Computed values

Compound; Functional; Interface energy [J/m²]
TaSn₂/Ge(100); DFT-r2SCAN; 0.80
CoSi2 on Si(111), with segregated Sb; DFT-r2SCAN; 0.86